First-principles data

NASICON-type AgZr2(PO4)3 was studied in r²SCAN shifted to the HSE06 gap, where its direct absorption onset at α = 1 μm⁻¹ equals 5.95 eV, its computed blueshift of the absorption onset from the bandgap equals 0.13 eV, its direct absorption onset at α = 10 μm⁻¹ equals 6.67 eV, its absorption coefficient at 589 nm from direct transitions equals 0.00 per μm and its ideal PCE at 0.5 μm absorber thickness (direct transitions only) equals 0.0 %.
Within r²SCAN+rVV10, FrRbAu4P2 (I-4m2) is found to have an electron effective mass for density of states calculations of 0.47 m_e, an effective density of states at the conduction band edge at 300 K of 8e+18 cm⁻³, an energy separation to the next conduction band of 0.14 eV, a hole eff. mass of 0.81 m_e, a valence band DOS mass of 3.4 m_e and a hole effective density of states (Nv) at 300 K of 1.6e+20 cm⁻³.
Within r²SCAN-L, a neutral V_Hf center (site 2 of 2) in HfSnO4 (Pmmm) (relative to the pure elements, supercell of 24 atoms) (remark: doubtful: it includes the strain energy of another functional's geometry) is found to have a formation energy E_f of 17.92 eV.
Within r²SCAN+rVV10, orthorhombic FeP2(010) on rhombohedral Al2O3(0001) is found to have an interfacial work of separation of 0.661 J m⁻², a shortest film–substrate distance of 2.45 Å and an interface dipole of 0.272 eV.